DFT results

r2SCAN+U shifted to the HSE06 gap gives CaTiSn(PO₄)₃ (R3c) a refractive index at long wavelengths of 1.66, an electronic permittivity of 2.77, a refractive index at 589 nm of 1.68, a birefringence at long wavelengths of 0.032, a birefringence at 589 nm of 0.033 and an onset of direct absorption at 1 per μm of 2.95 eV.